DFT results

DFT-r2SCAN predicts that CaScH5 (C2/c) has a 3d orbital population per Sc atom (occupied states) of 1.7, an occupied Sc 3d band center relative to the valence band maximum of -2.13 eV, a 1s orbital population per H atom (occupied states) of 1.4 and an occupied H 1s band center relative to the valence band maximum of -2.67 eV.
DFT-r2SCAN predicts that PtCo2Ti2 (Cmcm, No. 63) has a 3d orbital population per Ti atom (occupied states) of 2.9, a band center ε_3d − EF of occupied Ti states of -2.32 eV, a 3d orbital population per Co atom (occupied states) of 7.8, a band center ε_3d − EF of occupied Co states of -2.17 eV, a 5d orbital population per Pt atom (occupied states) of 8.9 and a band center ε_5d − EF of occupied Pt states of -4.14 eV.
r²SCAN+U gives A-site-ordered perovskite Cr4Cu3CeO12 a 5d orbital population per Ce atom (occupied states) of 1.3, a band center ε_5d − EF of occupied Ce states of -4.52 eV, a 4f orbital population per Ce atom (occupied states) of 0.9, a band center ε_4f − EF of occupied Ce states of -2.21 eV, a 3d orbital population per Cu atom (occupied states) of 9.2 and a band center ε_3d − EF of occupied Cu states of -3.12 eV.
r²SCAN+rVV10 gives C6H3ClF3NO (P2_1/c, No. 14) a 2p orbital population per C atom (occupied states) of 2.3, an occupied C 2p band center relative to the valence band maximum of -5.99 eV, a 1s orbital population per H atom (occupied states) of 0.6, an occupied H 1s band center relative to the valence band maximum of -6.92 eV, a 2p orbital population per O atom (occupied states) of 4.7 and an occupied O 2p band center relative to the valence band maximum of -3.10 eV.